Simulation summary

Compound  Symmetry  System  Theory  Remark  Result
CLu₄NO₂  I4/mmm  -  DFT (PBEsol)  -  bulk modulus K 173 GPa
Ag₂Al₂S₃Se  C2  -  r2SCAN meta-GGA  -  elastic stiffness constant C46 -4.8 GPa
Mg₂NiZr  P4mm  -  r2SCAN meta-GGA  -  Zr-site V_zz 1.02 ×10²¹ V/m²; Zr quadrupolar asymmetry parameter η_Q 0.00; magnitude of e²qQ/h at the Zr site 4.33 MHz; highest NQR transition frequency for Zr 1.30 MHz; Ni-site V_zz -0.75 ×10²¹ V/m²; Ni quadrupolar asymmetry parameter η_Q 0.00
Al₂As₂O₇Sr  R32  -  r2SCAN meta-GGA  signs depend on the cell's orientation  piezoelectric matrix element d11 (strain-charge form) 4.4 pC/N; piezoelectric matrix element d14 (strain-charge form) -3.6 pC/N
CuInY₄ (010)  P2₁/m  7.0 Å thin film  PET-OMat-S (machine-learned potential)  -  γ_surf 0.9 J/m^2
K₂O₁₂P₄Pb  I4̄  free carriers (electrons)  HSE06 + spin-orbit coupling  -  Seebeck coefficient α for a doping density of 1e+18/cm³ at 900 K -719 μV/K; Seebeck coefficient α for a doping density of 1e+19/cm³ at 900 K -521 μV/K; Seebeck coefficient α for a doping density of 1e+20/cm³ at 900 K -323 μV/K; Seebeck coefficient α for a doping density of 1e+21/cm³ at 900 K -127 μV/K
F₅InTi  Immm  -  r2SCAN+U  has imaginary modes  high-frequency dielectric constant 2.90; index of refraction (n) 1.70; n_max − n_min 0.094; below-gap reflectance 0.068; high-frequency polarizability α_∞ 12.4 Å³ per formula unit; maximum polar LO phonon wavenumber 734 cm-1
C2I4O2Pt2  C2/c  -1.6% biaxial strain in the (010) plane  r2SCAN+D3(BJ)  -  distance from oxygen to the furthest atom in its first coordination sphere 1.137 Å; ε_⊥ (normal to the (010) plane) 1.996 %
MgZn2  C2/c  +1.5% biaxial strain in the (001) plane  WC  -  D(E) averaged from about 0.2 eV below to about 0.2 eV above E_F 0.253 states/eV per atom
SrCrSi4O10  P4/ncc  at 300 K  r2SCAN+U  -  ω at 90% κ_ph accumulation (100 nm grains) 536 cm-1
B₄DyW  Pbam  -  r2SCAN shifted to the HSE06 gap  4f levels left out  computed E_onset − E_g 0.19 eV; photon energy hν at the 10 per micron onset of direct absorption 0.95 eV; direct optical absorption coefficient α at λ = 589 nm 55 per μm; maximum theoretical PV efficiency for a 0.5-micrometer-thick absorber (direct absorption only) 8.4 %
Cl₆HIrRb  Pm  -  r2SCAN+rVV10  -  maximum spin moment within an atomic sphere 0.49 μ_B
Rb2MnU2Se6  C2/m  -  r2SCAN+rVV10  -  magnetic moment per atom 0.8 μB/atom
GeMnPt₆  P4/mmm  -  r2SCAN meta-GGA  -  DOS(E_F) 0.67 per eV per atom
Y12Ni5In  Immm  -  r2SCAN meta-GGA  -  bandwidth of hyperbolic dispersion 0.00 eV; ⟨ε_2^inter⟩ (800–2500 nm) 37
Ti4N3  Cmmm  -  r2SCAN meta-GGA  -  Ti–N nearest-neighbor distance 2.06 Å
Cu₂EuF₂S₂Sr  P4mm  -  r2SCAN meta-GGA  -  magnitude of e²qQ/h at the Eu site 4.61 MHz; highest NQR transition frequency for Eu 1.38 MHz; Cu-site V_zz 0.31 ×10²¹ V/m²; Cu quadrupolar asymmetry parameter η_Q 0.51; magnitude of e²qQ/h at the Cu site 1.66 MHz; highest NQR transition frequency for Cu 0.866 MHz
AlGa₂Hf₃NiRh₂  Amm2  -  r2SCAN meta-GGA  -  computed energy gap 0.0 eV
Al₄Sr₃Zn  P6₃mc  -  r2SCAN meta-GGA  -  ρ 3.47 g/cm3; energy relative to competing phases 13 meV/atom; cohesive energy of the solid 2.93 eV atom⁻¹; density of states at the Fermi energy 0.40 per eV per atom
Rb3VO4  P-43m  -  LAK  -  electron effective mass m* 0.84 m_0
SnB4O7  Pmn21  -  r2SCAN meta-GGA  -  maximum polar LO phonon wavenumber 1335 cm-1
Cu₂Yb  P6₃/mmc  -  r2SCAN meta-GGA  -  imaginary dielectric function ε_2 (interband only) at 3 eV 10; imaginary dielectric function ε_2 (interband only) at 5 eV 4.7
C₁₂H₁₇KO  P2₁  -  r2SCAN+rVV10  -  ΔE_hull 79 meV/atom; cohesive energy of the solid 4.62 eV atom⁻¹; ρ 1.24 g/cm3
CoAgCu6  Pmm2  -  r2SCAN meta-GGA  -  D(E) averaged from about 0.4 eV below to about 0.4 eV above E_F 0.397 states/eV per atom; maximum site-projected spin moment 1.995 μ_B